DFT results

Formula	Space group	System	Method	Remark	Result
Ba₂GeS₄	No. 62	-	r²SCAN+rVV10 and r²SCAN	-	dimensionless Fröhlich coupling strength for electrons 2.76; E_b (electron polaron) 67 meV; polaron effective mass m*_p (electron) 1.2 mₑ; Fröhlich coupling constant α for holes 3.37; binding energy of the hole polaron 82 meV
(114)-oriented TcRe₂O₇ surface	No. 119	-	DFT-r2SCAN	-	E_surf 1.0 J/m²
(010)-oriented Bi₃AsSe₃ surface	No. 11	10.5 Å thick film	MACE-MPA-0+D3(BJ) (machine-learned potential)	-	E_surf 0.6 J/m²
Co₄HfY	No. 216	-	DFT-r2SCAN	-	Curie temperature 508 K; T_ord (mean field) 820 K; θ_CW 820 K; energy span of the magnon dispersion 626 meV
zinc blende gallium monoarsenide	No. 216	Ta in an interstitial position (Taᵢ)	DD-RSH-CAM	-	0–0 transition energy for hole capture starting from charge state +1 1.02 eV; Franck-Condon shift d_FC for capture of a hole by a center of charge +1 0.22 eV; ⟨ħω⟩ (h⁺ capture, initial q = +1) 23 meV; lower bound to the Huang-Rhys S factor for hole capture at a centre in charge state +1 9.5; classical barrier ΔE_b for non-radiative hole capture in the +1 charge state 0.75 eV; peak photon energy emitted if hole capture by the +1 charge state is radiative 0.81 eV
(101̄1)-oriented Pt₇CaBa₂B₂ surface	No. 166	a half-occupied layer of Pt termination above Ca	DFT-r2SCAN	-	work function Φ 3.1 eV
LaCoSi3	Fmm2	-	HISS	-	average volume per atom 16 A^3/atom
Y2Zn2Cd	P4/mbm	-	DFT-r2SCAN	doubtful	density of states N(E) averaged over approximately E_F ± 0.2 eV 0.733 states/eV per atom
N in place of Si at the interface of MoSi2(110) on Si(111)	-	1.95×10¹⁴ per cm²	DFT-HSE06	another sort of site lies lower; an idealized interface; the same calculation in r2SCAN failed its lab check	electron Schottky barrier height 0.57 eV; φ_B,p 0.58 eV
EuBi2O4I	P4/mmm	at 600 K	DFT-r2SCAN	-	frequency at 50% cumulative lattice thermal conductivity for 100 nm grains 73 cm^-1; frequency at 90% cumulative lattice thermal conductivity for 100 nm grains 317 cm^-1
CsVS3	P-1	-	r²SCAN+rVV10	-	mean atoms-in-molecules (AIM) charge on Cs 0.83 e; mean atoms-in-molecules (AIM) charge on V 1.57 e; mean atoms-in-molecules (AIM) charge on S -0.80 e
alpha-quartz silicon(IV) oxide	No. 154	Zr–C complex (Zr_{Si}–C_{O})	DFT-HSE06	C_O–Zr_Si(-1) has rearranged away from the named sites; C_O–Zr_Si(-2) has rearranged away from the named sites	transition level ε(2−/−) measured from the VBM 4.94 eV; transition level ε(2−/−) measured down from the CBM 2.84 eV
Zr₄Hf₂C₃S₃	No. 15	-	DFT-r2SCAN	-	number of 5d electrons per hafnium atom in filled states 2.9; number of 4d electrons per zirconium atom in filled states 2.9; Zr 4d-band center vs. E_F (occupied states) -3.72 eV; number of 2p electrons per carbon atom in filled states 3.3; C 2p-band center vs. E_F (occupied states) -3.75 eV; number of 3p electrons per sulfur atom in filled states 4.6
LiTaWO6	R3	-	DFT-r2SCAN	-	maximum thickness-extensional electromechanical coupling k_t² 38.7 %; maximum longitudinal piezoelectric coefficient d_33 56.1 pC/N; largest e_33 over all crystal orientations 6.50 C/m2; largest thin-film transverse piezoelectric coefficient e31,f 6.38 C/m2; maximum longitudinal piezoelectric voltage coefficient 67.5 mV m/N; max. harvester FoM e31,f²/ε 69.5 GPa
(310)-oriented Cu₄Pd₈Sr surface	No. 139	-	DFT-r2SCAN	-	work function Φ 4.5 eV
C-type scandium sesquioxide	-	vacancy–F complex (v_{Sc}–F_{O})	DFT-HSE06	the host may rearrange around F_O–v_Sc(+2)	defect magnetic moment μ in the q = +2 state 2 μ_B
CrAlPtO₆	No. 102	-	DFT-r2SCAN	-	average Bader volume per Pt atom 11.6 Å^3; average Bader volume per Al atom 3.2 Å^3; average Bader volume per Cr atom 6.6 Å^3; average Bader volume per O atom 10.9 Å^3
(010)-oriented Mo₃Sc₂Ge₄ surface	No. 62	Ge termination above Sc	DFT-r2SCAN	-	E_surf 1.7 J/m²
Cr2Ni3Rh4	C2/m	-	r²SCAN + SOC	-	net spin magnetization 0.15 T
Pd₂NiY₈	No. 12	-	DFT-r2SCAN	-	d ln M/d ln V 1.36; B 55.0 GPa
ZnBa₂Ge	No. 225	-	DFT-r2SCAN	-	density of states N(E) averaged over approximately E_F ± 0.2 eV 0.089 states/eV per atom
ZnAgCuGeS₄	No. 82	+2.25% [110]/[001] shear strain	vdW-DF2	-	energy relative to the unstrained structure 1.045 meV per atom; shear stress 0.660 GPa
Cs2LiAmCl6	Fm-3m	-	r²SCAN+rVV10	-	nearest-neighbour Li–Cl distance 2.56 Å; nearest-neighbour Am–Cl distance 2.69 Å; nearest-neighbour Cs–Cl distance 3.71 Å
Pd₃CuW₂	No. 25	-	HISS	-	calculated VBM–CBM gap 0.0 eV
ZrCs₂I₂Br₄	No. 139	-	r²SCAN+rVV10	-	conduction-band effective mass 1.60 mₑ
NpInCdBr₆	No. 163	-	r²SCAN+U	-	Np spin moment magnitude (with SOC) 3.65 μ_B; total spin moment (SOC included) 3.88 μB per formula unit
Li2MgBr4	Cmmm	interstitial Br	r²SCAN with HSE06 band edges	-	emission FWHM at 300 K for hole capture in charge state -1 0.69 eV
Ti₂NiO₅	No. 63	-	r²SCAN+U	-	hole mass along the a-axis 1.1 mₑ; m_h* along b 4.7 mₑ; hole effective mass along the c axis 5.5 mₑ
In2GaAs3	I-4m2	-	DFT-HSE06	-	calculated smallest direct band-gap energy E_g,dir 0.51 eV; calculated E_g (with SOC) 0.38 eV
cadmium tetraphosphide	No. 14	Ge-on-P substitution (Ge_{P}), 4e (0.4, 0.6, 0.1), under optimal growth conditions for forming this defect	r²SCAN with HSE06 band edges	-	formation energy for E_F in the middle of the band gap 0.15 eV
Zr3O3N2	Cmcm	(010) surface	DFT-r2SCAN	-	E_surf 1.2 J/m²
magnesium carbodiimide	No. 194	Mg self-interstitial (Mgᵢ)	r²SCAN with HSE06 band edges	-	number of unpaired electrons (q = +2) 0.00; number of unpaired electrons (q = +1) 1; number of unpaired electrons (q = 0) 0.00